Computed values

bismuth(III) phosphate (BiPO4) [No. 11]
functional: r2SCAN shifted to the HSE06 gap+SOC
onset of direct absorption at 1 per μm: 4.75 eV
calculated onset above band gap: 0.11 eV
onset of direct absorption at 10 per μm: 4.90 eV
direct absorption at 589 nm: 0.00 per μm
efficiency of an ideal solar cell 0.5 μm thick by direct absorption: 0.0 %

Y2O3 [P21/m]
functional: r2SCAN shifted to the HSE06 gap
onset of direct absorption at 1 per μm: 5.78 eV
calculated onset above band gap: 0.56 eV
onset of direct absorption at 10 per μm: 6.33 eV
direct absorption at 589 nm: 0.00 per μm
efficiency of an ideal solar cell 0.5 μm thick by direct absorption: 0.0 %

LuBr2Cl [No. 5]
functional: r2SCAN+rVV10 shifted to the HSE06 gap
onset of direct absorption at 1 per μm: 5.56 eV
calculated onset above band gap: 0.32 eV
onset of direct absorption at 10 per μm: 5.88 eV
direct absorption at 589 nm: 0.00 per μm
efficiency of an ideal solar cell 0.5 μm thick by direct absorption: 0.0 %

rubidium tetraphenylborate (C24H20BRb) [No. 121]
functional: r2SCAN+rVV10 shifted to the HSE06 gap
onset of direct absorption at 1 per μm: 4.79 eV
calculated onset above band gap: 0.06 eV
onset of direct absorption at 10 per μm: 4.81 eV
direct absorption at 589 nm: 0.00 per μm
efficiency of an ideal solar cell 0.5 μm thick by direct absorption: 0.0 %

Ag3WO3F3 [No. 146]
functional: r2SCAN shifted to the HSE06 gap
onset of direct absorption at 1 per μm: 3.82 eV
calculated onset above band gap: 0.62 eV
onset of direct absorption at 10 per μm: 4.46 eV
direct absorption at 589 nm: 0.00 per μm
efficiency of an ideal solar cell 0.5 μm thick by direct absorption: 0.3 %

PuTiF6 [No. 2]
functional: r2SCAN+U shifted to the HSE06 gap
onset of direct absorption at 1 per μm: 3.35 eV
calculated onset above band gap: 0.25 eV
onset of direct absorption at 10 per μm: 3.65 eV
direct absorption at 589 nm: 0.00 per μm
efficiency of an ideal solar cell 0.5 μm thick by direct absorption: 2.4 %

CsLiUBr6 [P-31c]
functional: r2SCAN+U shifted to the HSE06 gap
onset of direct absorption at 1 per μm: 3.14 eV
calculated onset above band gap: 0.01 eV
onset of direct absorption at 10 per μm: 4.62 eV
direct absorption at 589 nm: 0.00 per μm
efficiency of an ideal solar cell 0.5 μm thick by direct absorption: 0.8 %

Ba4CaSe5 [R-3m]
functional: r2SCAN+rVV10 shifted to the HSE06 gap
onset of direct absorption at 1 per μm: 3.11 eV
calculated onset above band gap: 0.39 eV
onset of direct absorption at 10 per μm: 3.27 eV
direct absorption at 589 nm: 0.00 per μm
efficiency of an ideal solar cell 0.5 μm thick by direct absorption: 2.9 %

CaCo2F6 [No. 162]
functional: r2SCAN+U shifted to the HSE06 gap
onset of direct absorption at 1 per μm: 5.15 eV
calculated onset above band gap: 0.08 eV
onset of direct absorption at 10 per μm: 7.90 eV
direct absorption at 589 nm: 0.00 per μm
efficiency of an ideal solar cell 0.5 μm thick by direct absorption: 0.0 %

Ca2MgTeO6 [C2/m]
functional: r2SCAN shifted to the HSE06 gap
onset of direct absorption at 1 per μm: 5.58 eV
calculated onset above band gap: 0.55 eV
onset of direct absorption at 10 per μm: 5.98 eV
direct absorption at 589 nm: 0.00 per μm
efficiency of an ideal solar cell 0.5 μm thick by direct absorption: 0.0 %

Ca2B2O5 [P-1]
functional: r2SCAN shifted to the HSE06 gap
onset of direct absorption at 1 per μm: 7.24 eV
calculated onset above band gap: 0.72 eV
onset of direct absorption at 10 per μm: 8.06 eV
direct absorption at 589 nm: 0.00 per μm
efficiency of an ideal solar cell 0.5 μm thick by direct absorption: 0.0 %

Rb2Na2SiO4 [No. 61]
functional: r2SCAN shifted to the HSE06 gap
onset of direct absorption at 1 per μm: 5.68 eV
calculated onset above band gap: 0.87 eV
onset of direct absorption at 10 per μm: 6.04 eV
direct absorption at 589 nm: 0.00 per μm
efficiency of an ideal solar cell 0.5 μm thick by direct absorption: 0.0 %